DFT results

| Compound | Symmetry | Case | Theory | Remark | E_form [eV per atom] | measured |
|---|---|---|---|---|---|---|
| VMoN2 | Pnnm | - | PBEsol | - | -0.93 | - |
| HfTiMo | Amm2 | - | r²SCAN | - | -0.04 | - |
| CeTe | Pm-3m | - | r2SCAN+rVV10 | - | -1.59 | CeTe (Fm-3m): formation enthalpy -336 kJ/mol (calorimetry) |
| Cs2SnHgBr6 | #148 | - | mBEEF | doubtful: it includes the strain energy of another functional's geometry | -1.32 | - |
| OsClF3 | #2 | - | r2SCAN+rVV10 | - | -1.56 | - |
| Zr2AsPS2 | #44 | - | r²SCAN | - | -1.44 | - |
| Sc2Ir | #227 | - | r²SCAN | - | -0.81 | - |
| CrRh3Pt12 | #123 | - | r²SCAN | - | -0.10 | - |
| ScZr2 | #166 | - | r²SCAN | - | 0.03 | - |
| AlZr4N3 | #194 | spin-paired calculation | r²SCAN | - | -1.59 | - |
| V2B | #140 | - | LDA | - | -0.61 | - |
| Hf2SnTe3H6 | #8 | - | PET-OMAD-S (machine-learned potential) | - | -0.22 | - |
| Mg3Pd4Ga2 | #164 | - | PBEsol | - | -0.65 | - |
| SrCaN2 | C2/m | - | r²SCAN | - | -0.78 | - |
| Y3Rh4B4C3 | I4/mmm | - | r²SCAN | - | -0.65 | - |
| Na3ThF7 | #8 | - | r²SCAN | - | -3.62 | - |
| YbBe2P2 | P-3m1 | - | r2SCAN+rVV10 | - | -0.91 | - |
| Sr2CmRuO6 | P21/c | - | r²SCAN | - | -2.63 | - |
| Cd3TeO5 | #152 | - | r2SCAN+rVV10 | - | -1.26 | - |
| CaNi2Al | #123 | - | LDA | - | -0.31 | - |
| Rh4Ge3Sb | #6 | - | r²SCAN | - | -0.55 | - |
| Li2AgBiI6 | #146 | - | r2SCAN+rVV10 | - | -0.78 | - |
| C12H22N6O10 | #2 | - | r2SCAN+rVV10 | - | -0.26 | - |
| Zr3TiHf2Ge4 | #38 | - | HSE06 | - | -0.83 | - |